Calculated properties

Calculations on ScVIr<sub>2</sub>Sb<sub>2</sub> [Pmn2<sub>1</sub>] with r2SCAN yield a zz component of the Sc electric-field-gradient tensor in its principal axis system of 1.06 ×10²¹ V/m², a Sc quadrupolar asymmetry parameter η<sub>Q</sub> of 0.23, a Sc quadrupolar coupling magnitude of 5.64 MHz, a maximum scandium nuclear quadrupole resonance (NQR) frequency of 1.20 MHz, a zz component of the V electric-field-gradient tensor in its principal axis system of -1.33 ×10²¹ V/m² and a V quadrupolar asymmetry parameter η<sub>Q</sub> of 0.18. With r2SCAN+rVV10, we obtain for Cs<sub>3</sub>AcPu<sub>2</sub>S<sub>6</sub> [C2/m] a zz component of the Ac electric-field-gradient tensor in its principal axis system of 21.4 ×10²¹ V/m² and an Ac quadrupolar asymmetry parameter η<sub>Q</sub> of 0.04. Calculations on Li<sub>2</sub>AgGeF<sub>8</sub> [Cmmm] with r2SCAN yield a zz component of the Ge electric-field-gradient tensor in its principal axis system of -3.66 ×10²¹ V/m², a Ge quadrupolar asymmetry parameter η<sub>Q</sub> of 0.18, a Ge quadrupolar coupling magnitude of 17.3 MHz and a maximum germanium nuclear quadrupole resonance (NQR) frequency of 2.88 MHz. Calculations on Ti<sub>3</sub>Nb<sub>2</sub>Zn<sub>3</sub> [Immm] with r2SCAN yield a zz component of the Nb electric-field-gradient tensor in its principal axis system of -1.56 ×10²¹ V/m², a Nb quadrupolar asymmetry parameter η<sub>Q</sub> of 0.03, a Nb quadrupolar coupling magnitude of 12.1 MHz and a maximum niobium nuclear quadrupole resonance (NQR) frequency of 2.02 MHz. With r2SCAN, we obtain for Y<sub>2</sub>ScAg<sub>3</sub> [P4/mmm] a zz component of the Y electric-field-gradient tensor in its principal axis system of -1.37 ×10²¹ V/m², an Y quadrupolar asymmetry parameter η<sub>Q</sub> of 0.00, a zz component of the Sc electric-field-gradient tensor in its principal axis system of 0.95 ×10²¹ V/m², a Sc quadrupolar asymmetry parameter η<sub>Q</sub> of 0.00, a Sc quadrupolar coupling magnitude of 5.03 MHz and a maximum scandium nuclear quadrupole resonance (NQR) frequency of 1.08 MHz. With r2SCAN+rVV10, we obtain for CuMo<sub>6</sub>Te<sub>6</sub> [C2] a zz component of the Cu electric-field-gradient tensor in its principal axis system of -1.27 ×10²¹ V/m², a Cu quadrupolar asymmetry parameter η<sub>Q</sub> of 0.97, a Cu quadrupolar coupling magnitude of 6.77 MHz and a maximum copper nuclear quadrupole resonance (NQR) frequency of 3.88 MHz. With r2SCAN, we obtain for K<sub>2</sub>P<sub>2</sub>O<sub>5</sub>F<sub>2</sub> [C2/c] a zz component of the F electric-field-gradient tensor in its principal axis system of 16.9 ×10²¹ V/m² and a F quadrupolar asymmetry parameter η<sub>Q</sub> of 0.09. Calculations on TlMnH<sub>2</sub>Cl<sub>8</sub> [C2/m] with r2SCAN+U+rVV10 yield a zz component of the Tl electric-field-gradient tensor in its principal axis system of 22.8 ×10²¹ V/m², a Tl quadrupolar asymmetry parameter η<sub>Q</sub> of 0.19, a zz component of the Mn electric-field-gradient tensor in its principal axis system of 2.32 ×10²¹ V/m², a Mn quadrupolar asymmetry parameter η<sub>Q</sub> of 0.06, a Mn quadrupolar coupling magnitude of 18.5 MHz and a maximum manganese nuclear quadrupole resonance (NQR) frequency of 5.56 MHz. Calculations on SrAgSi [P-6m2] with r2SCAN yield a zz component of the Si electric-field-gradient tensor in its principal axis system of 0.08 ×10²¹ V/m² and a Si quadrupolar asymmetry parameter η<sub>Q</sub> of 0.00. Calculations on CuZn<sub>2</sub>GeSe<sub>4</sub> [I-42m] with r2SCAN yield a zz component of the Se electric-field-gradient tensor in its principal axis system of 14.8 ×10²¹ V/m² and a Se quadrupolar asymmetry parameter η<sub>Q</sub> of 0.50. With r2SCAN+rVV10, we obtain for Sr<sub>4</sub>Bi<sub>2</sub>O [I4mm] a zz component of the O electric-field-gradient tensor in its principal axis system of 3.66 ×10²¹ V/m², an O quadrupolar asymmetry parameter η<sub>Q</sub> of 0.00, an O quadrupolar coupling magnitude of 2.27 MHz and a maximum oxygen nuclear quadrupole resonance (NQR) frequency of 0.680 MHz. With r2SCAN, we obtain for Ba<sub>5</sub>Ta<sub>2</sub>O<sub>9</sub>Cl<sub>2</sub> [P6<sub>3</sub>/mmc] a zz component of the Ta electric-field-gradient tensor in its principal axis system of 13.7 ×10²¹ V/m², a Ta quadrupolar asymmetry parameter η<sub>Q</sub> of 0.00, a Ta quadrupolar coupling magnitude of 1049 MHz, a maximum tantalum nuclear quadrupole resonance (NQR) frequency of 225 MHz, a zz component of the Cl electric-field-gradient tensor in its principal axis system of -0.44 ×10²¹ V/m² and a Cl quadrupolar asymmetry parameter η<sub>Q</sub> of 0.00. With r2SCAN+U, we obtain for Ag<sub>3</sub>FeV<sub>2</sub>O<sub>8</sub> [C2/c] a zz component of the Fe electric-field-gradient tensor in its principal axis system of 1.77 ×10²¹ V/m², a Fe quadrupolar asymmetry parameter η<sub>Q</sub> of 0.96, a zz component of the V electric-field-gradient tensor in its principal axis system of -1.73 ×10²¹ V/m², a V quadrupolar asymmetry parameter η<sub>Q</sub> of 0.89, a V quadrupolar coupling magnitude of 2.18 MHz and a maximum vanadium nuclear quadrupole resonance (NQR) frequency of 0.427 MHz. With r2SCAN, we obtain for ordered Mg<sub>0.5</sub>Cd<sub>0.5</sub>S [P4/mmm] a zz component of the Mg electric-field-gradient tensor in its principal axis system of 0.03 ×10²¹ V/m², a Mg quadrupolar asymmetry parameter η<sub>Q</sub> of 0.00, a Mg quadrupolar coupling magnitude of 0.142 MHz, a maximum magnesium nuclear quadrupole resonance (NQR) frequency of 0.043 MHz, a zz component of the Cd electric-field-gradient tensor in its principal axis system of 0.069 ×10²¹ V/m² and a Cd quadrupolar asymmetry parameter η<sub>Q</sub> of 0.00.